With PBEsol+DMFT, we obtain for tetragonal Zn₄Cu₂Fe (I4/mmm) a Sommerfeld constant of 40.068 mJ/(mol K²).